Computed values

| formula | symmetry | system | method | remark | result |
|---|---|---|---|---|---|
| LaTa3O9 | P21/m, monoclinic | vacancy on the La sublattice | r2SCAN with HSE06 band edges | By its imaginary polar vibration the perfect crystal would distort at 0 K, and these numbers are for the undistorted form | no. of unpaired electrons for defect charge +3 0.00; no. of unpaired electrons for defect charge +1 0.00; no. of unpaired electrons for defect charge 0 1; no. of unpaired electrons for defect charge -2 1; no. of unpaired electrons for defect charge -3 0.00 |
| Mg2Cd2TeSe3 | C2, monoclinic | In atom occupying a Cd lattice site | r2SCAN+rVV10 with HSE06 band edges | further charges may be stable | no. of unpaired electrons for defect charge +1 0.00; no. of unpaired electrons for defect charge 0 1 |
| CaGeO3 perovskite | Pnma, orthorhombic | O interstitial | r2SCAN with HSE06 band edges | further charges may be stable | no. of unpaired electrons for defect charge +1 1; no. of unpaired electrons for defect charge 0 0.00; no. of unpaired electrons for defect charge -2 0.00 |
| As2SeS2 | P21/c, monoclinic | Sn atom occupying an As lattice site, reduced coordinates (0.29, 0.67, 0.98), position 4e | r2SCAN+rVV10 with HSE06 band edges | - | no. of unpaired electrons for defect charge +1 0.00; no. of unpaired electrons for defect charge 0 1; no. of unpaired electrons for defect charge -1 0.00 |
| Ag3TaS4 | P-43m, cubic | F atom occupying a S lattice site | r2SCAN+rVV10 with HSE06 band edges | - | no. of unpaired electrons for defect charge +1 0.00; no. of unpaired electrons for defect charge 0 1; no. of unpaired electrons for defect charge -1 0.00 |
| AgBi4F13 | I-4, tetragonal | Bi on the Ag site | r2SCAN with HSE06 band edges | further charges may be stable | no. of unpaired electrons for defect charge +2 0.00; no. of unpaired electrons for defect charge +1 1 |
| BiSb7Te12 | C2/m, monoclinic | vanadium atom occupying a Sb lattice site, on the 8j site with fractional coordinates 0.1, 0.25, 0.81 | r2SCAN+rVV10 with HSE06 band edges | further charges may be stable | no. of unpaired electrons for defect charge -1 3 |
| KErO2 | R-3m, rhombohedral | vacancy on the K sublattice | r2SCAN with HSE06 band edges | further charges may be stable | no. of unpaired electrons for defect charge 0 1; no. of unpaired electrons for defect charge -1 0.00 |
| Mg2SnSiP4 | I-4 | Sn on Mg's site, site 2a at 0 0 0 | r2SCAN with HSE06 band edges | - | no. of unpaired electrons for defect charge +2 0.00; no. of unpaired electrons for defect charge +1 1; no. of unpaired electrons for defect charge 0 0.00 |
| gamma-MnP4 | - | Ge atom occupying a P lattice site, Wyckoff position 4a (0.03, 0.42, 0.76) | r2SCAN with HSE06 band edges | further charges may be stable | no. of unpaired electrons for defect charge 0 1; no. of unpaired electrons for defect charge -1 0.00 |
| Ca2Ge7O16 | P-4b2, tetragonal | N atom occupying an O lattice site, atomic position 8i: 0.07, 0.86, 0.34 | r2SCAN with HSE06 band edges | - | no. of unpaired electrons for defect charge +1 0.00; no. of unpaired electrons for defect charge 0 1; no. of unpaired electrons for defect charge -1 0.00 |
| diamond cubic Si | Fd-3m | Cd on Si's site | r2SCAN with HSE06 band edges | further charges may be stable | no. of unpaired electrons for defect charge -1 1; no. of unpaired electrons for defect charge -2 0.00 |
| orthorhombic-I ZrO2 | - | vacancy on the Zr sublattice | r2SCAN with HSE06 band edges | further charges may be stable | no. of unpaired electrons for defect charge +2 2; no. of unpaired electrons for defect charge +1 1; no. of unpaired electrons for defect charge 0 0.00; no. of unpaired electrons for defect charge -1 1; no. of unpaired electrons for defect charge -4 0.00 |
| tetragonal BiOCl | - | Cl interstitial | r2SCAN+rVV10 with HSE06 band edges | - | no. of unpaired electrons for defect charge +3 0.00; no. of unpaired electrons for defect charge +2 1; no. of unpaired electrons for defect charge +1 0.00; no. of unpaired electrons for defect charge -1 0.00 |
| Ba2SrO3 | Immm, orthorhombic | vacancy on the Ba sublattice | r2SCAN with HSE06 band edges | - | no. of unpaired electrons for defect charge 0 0.00; no. of unpaired electrons for defect charge -1 1; no. of unpaired electrons for defect charge -2 0.00 |
| Zn3SeS2 | Cc | S on Zn's site, site 4a at 0.02 0.41 0.01 | r2SCAN with HSE06 band edges | - | no. of unpaired electrons for defect charge +2 0.00; no. of unpaired electrons for defect charge +1 1; no. of unpaired electrons for defect charge 0 0.00; no. of unpaired electrons for defect charge -1 1; no. of unpaired electrons for defect charge -2 0.00 |
| Ba4PtTi2O10 | Cmce | interstitial H | r2SCAN with HSE06 band edges | - | no. of unpaired electrons for defect charge +1 0.00; no. of unpaired electrons for defect charge 0 1; no. of unpaired electrons for defect charge -1 0.00 |
| K2LiAlP2 | Ibam, orthorhombic | Mg atom occupying an Al lattice site | r2SCAN with HSE06 band edges | further charges may be stable | no. of unpaired electrons for defect charge 0 1; no. of unpaired electrons for defect charge -1 0.00 |
| BaMgO2 | P4/nmm, tetragonal | O interstitial | r2SCAN with HSE06 band edges | further charges may be stable | no. of unpaired electrons for defect charge 0 0.00; no. of unpaired electrons for defect charge -1 1; no. of unpaired electrons for defect charge -2 0.00 |
| 4H-SiC | - | K atom occupying a Si lattice site, Wyckoff position 2a (0, 0, 0) | r2SCAN with HSE06 band edges | - | no. of unpaired electrons for defect charge 0 3; no. of unpaired electrons for defect charge -1 2; no. of unpaired electrons for defect charge -2 1; no. of unpaired electrons for defect charge -3 0.00 |
| orthorhombic-II HfO2 | - | vacancy on the Hf sublattice | r2SCAN with HSE06 band edges | - | no. of unpaired electrons for defect charge -2 0.00; no. of unpaired electrons for defect charge -3 1; no. of unpaired electrons for defect charge -4 0.00 |
| Li3HoSb2 | P-3m1 | O on Sb's site | r2SCAN with HSE06 band edges | - | no. of unpaired electrons for defect charge +1 0.00; no. of unpaired electrons for defect charge 0 1 |
| Sr2ScGaO5 | Ima2 | O vacancy, site 8c at 0.01 0.75 0.25 | r2SCAN with HSE06 band edges | further charges may be stable | no. of unpaired electrons for defect charge +2 0.00; no. of unpaired electrons for defect charge +1 1; no. of unpaired electrons for defect charge 0 0.00 |
| double perovskite La2ZnTiO6 | - | vanadium atom occupying a Zn lattice site | r2SCAN with HSE06 band edges | further charges may be stable | no. of unpaired electrons for defect charge +3 0.00; no. of unpaired electrons for defect charge +2 1; no. of unpaired electrons for defect charge +1 2; no. of unpaired electrons for defect charge 0 3 |
| In2S3 | R-3c | interstitial S | r2SCAN with HSE06 band edges | further charges may be stable | no. of unpaired electrons for defect charge +4 0.00; no. of unpaired electrons for defect charge +3 1; no. of unpaired electrons for defect charge +2 0.00; no. of unpaired electrons for defect charge 0 0.00 |
| SrGa2Ge2O8 | P21/c, monoclinic | Li atom occupying a Sr lattice site | r2SCAN with HSE06 band edges | - | no. of unpaired electrons for defect charge +2 1; no. of unpaired electrons for defect charge +1 0.00; no. of unpaired electrons for defect charge 0 1; no. of unpaired electrons for defect charge -1 0.00 |
| Cu2InAlTe4 | I-42m, tetragonal | vacancy on the In sublattice | r2SCAN+rVV10 with HSE06 band edges | further charges may be stable | no. of unpaired electrons for defect charge 0 1; no. of unpaired electrons for defect charge -2 1; no. of unpaired electrons for defect charge -3 0.00 |
| CaTiGeO5 | C2/c, monoclinic | vacancy on the O sublattice, reduced coordinates (0, 0.07, 0.25), position 4e | r2SCAN with HSE06 band edges | further charges may be stable; By its imaginary polar vibration the perfect crystal would distort at 0 K, and these numbers are for the undistorted form | no. of unpaired electrons for defect charge +2 0.00; no. of unpaired electrons for defect charge +1 1 |
| Cu2GaAlTe4 | I-4, tetragonal | F atom occupying a Te lattice site | r2SCAN+rVV10 with HSE06 band edges | - | no. of unpaired electrons for defect charge +1 0.00; no. of unpaired electrons for defect charge 0 1; no. of unpaired electrons for defect charge -1 0.00 |
| ScIn(BO3)2 | R-3, rhombohedral | O interstitial | r2SCAN with HSE06 band edges | - | no. of unpaired electrons for defect charge +2 0.00; no. of unpaired electrons for defect charge +1 1; no. of unpaired electrons for defect charge 0 0.00; no. of unpaired electrons for defect charge -2 0.00 |
| InVO4-V | - | H at an interstitial site | r2SCAN with HSE06 band edges | - | no. of unpaired electrons for defect charge +1 0.00; no. of unpaired electrons for defect charge 0 1 |
| BaY2O4 | Pnma, orthorhombic | O interstitial | r2SCAN with HSE06 band edges | further charges may be stable | no. of unpaired electrons for defect charge 0 0.00; no. of unpaired electrons for defect charge -1 1; no. of unpaired electrons for defect charge -2 0.00 |